r2SCAN+U gives Sr₂CrVO₆ (strontium chromium vanadium oxide) (Fm3̄m, No. 225) a cell volume V (Z = 4) of 452.8 Å³.
r2SCAN+rVV10 predicts that C₁₆H₁₃BrN₄O₄S (P1̄, No. 2) has a cell volume V of 817.4 Å³ and a number of atoms in the cell of 78.
DFT (r2SCAN) predicts that Hf₂C (hafnium carbide) (Fd3̄m, No. 227) has a cell volume V (Z = 16) of 789.9 Å³.
GFN1-xTB (tight binding) predicts that GaAlAs2 (P3m1) has a cell volume V (4 atoms) of 91.25 Å³.
SG4 gives Al₂CdZn₃P₂N₈ (P1, No. 1) a cell volume V (16 atoms) of 171.9 Å³.
DFT (r2SCAN) predicts that the Fe-Be compound FeBe₁₂ (I4/mmm, No. 139) has a cell volume V of 211.4 Å³ and a number of atoms in the cell of 26.
DFT (r2SCAN) predicts that the Rh-Ag-Cu compound RhAgCu₄ (F4̄3m, No. 216) has a cell volume V of 307.4 Å³ and a number of atoms in the cell of 24.
DFT (r2SCAN) gives the Th-Hf compound Th₃₁Hf (Pm3̄m, No. 221) a cell volume V of 1020 Å³, a number of formula units Z of 1 and a volume per atom of 31.88 Å³.